## InBa3N in P-1
r2SCAN+rVV10 results
atomisation energy per atom: 3.39 eV per atom
calculated density: 4.74 g/cm³

## UCuAs2 in P4/nmm
r2SCAN results
atomisation energy per atom: 4.45 eV per atom
calculated density: 9.87 g/cm³
heat of formation with spin-orbit effects included: -0.685 eV per atom
measured: density 10.04 g/cm³ (tetragonal)